DFT results

## Ge [Cmcm, no. 63]
LDA results
cell volume V: 174.6 Å³
number of atoms in the cell: 8